Calculated properties

With DFT (r2SCAN), we obtain for HfTaW2C4 in P-3m1 a cell volume V (8 atoms) of 87.44 Å³ and a volume per atom of 10.93 Å³.
With DFT (r2SCAN), we obtain for V2Co9Ni in P4/mmm a cell volume V of 130.2 Å³, a number of atoms in the cell of 12 and a volume per atom of 10.85 Å³.
Calculations on Cd3Hg2S2Te3 in Cm with Stillinger-Weber (force field) yield a cell volume V of 600.1 Å³, a number of formula units Z of 2 and a volume per atom of 30.01 Å³.
With r2SCAN+rVV10, we obtain for PdPtBr5 in C2/m a cell volume V of 430.6 Å³ and a number of atoms in the cell of 14.
With DFT (r2SCAN), we obtain for Nb8Rh in R-3 a cell volume V (hexagonal axes) of 470.9 Å³, a number of formula units Z of 3 and a volume per atom of 17.44 Å³.
With DFT (PBEsol), we obtain for Sc5Bi4Te in I4/m a cell volume V of 516.8 Å³, a number of formula units Z of 2 and a volume per atom of 25.84 Å³.
Calculations on Hf3Co2Si3 in Cmcm with DFT (r2SCAN) yield a cell volume V of 478.4 Å³, a number of atoms in the cell of 32 and a volume per atom of 14.95 Å³.
Calculations on Hg3ZnTe4 in R3m with SevenNet-0 (machine-learned potential) yield a cell volume V (hexagonal axes) of 838.7 Å³ and a number of formula units Z of 3.
With DFT-LDA, we obtain for PtCo3SiGe3 in Pm a cell volume V of 104.5 Å³ and a number of formula units Z of 1.
With DFT (r2SCAN), we obtain for LuYAl2O6 in Imm2 a cell volume V (20 atoms) of 200.3 Å³.
With DFT (r2SCAN), we obtain for Sr23GeNb4O32 in Cm a cell volume V (120 atoms) of 2088 Å³.
With r2SCAN+rVV10, we obtain for CsLi2TeCl in I4mm a cell volume V (10 atoms) of 284.8 Å³.
Calculations on Li2NiO3 in C2/m with r2SCAN+U yield a cell volume V (24 atoms) of 188.9 Å³.
Calculations on Ba2CoIr3As4 in C222 with PET-OMat-S (machine-learned potential) yield a cell volume V (20 atoms) of 429.4 Å³.
Calculations on Au3TaSeS3 in R3m with hybrid DFT (HSE06) yield a cell volume V (hexagonal axes) of 646.7 Å³ and a number of atoms in the cell of 24.
With PET-OMat-S (machine-learned potential), we obtain for HfCo6Ge6 in P6/mmm a cell volume V of 171.4 Å³, a number of atoms in the cell of 13 and a volume per atom of 13.19 Å³.